Formula & Space group & Theory & Unit cell volume (Z = 2) [Å³] \\
\hline
triclinic C$_{20}$H$_{12}$N$_2$O$_4$Pb & P$\bar{1}$, no. 2 & r²SCAN+rVV10 & 829.9 \\